Computed values

amorphous TiO₂, S-for-O substitution, mean value for the sites sampled
functional: hybrid DFT (HSE06)
remark: this method missed its lab check; a learned potential made the glass
vertical level above valence band (charge +1 to +2): 1.27 eV
vertical level below conduction band (charge +1 to +2): 2.96 eV
vertical level above valence band (charge +1 to 0): 3.08 eV
vertical level below conduction band (charge +1 to 0): 1.16 eV
vertical level above valence band (charge 0 to +1): 0.85 eV
vertical level below conduction band (charge 0 to +1): 3.39 eV

amorphous Y₂O₃, Au-for-Y substitution, mean value for the sites sampled
functional: hybrid DFT (HSE06)
remark: this method missed its lab check; a learned potential made the glass; only 3 of 6 sites gave a value
vertical level above valence band (charge +1 to 0): 2.31 eV
vertical level below conduction band (charge +1 to 0): 2.94 eV

amorphous Zr2Al2O7, Nb on Zr's site, mean over sites
functional: hybrid DFT (HSE06)
remark: this method missed its lab check; a learned potential made the glass
vertical level above valence band (charge +1 to 0): 4.87 eV
vertical level below conduction band (charge +1 to 0): 0.41 eV
vertical level above valence band (charge 0 to +1): 2.48 eV
vertical level below conduction band (charge 0 to +1): 2.79 eV
vertical level above valence band (charge -1 to 0): 3.30 eV
vertical level below conduction band (charge -1 to 0): 1.97 eV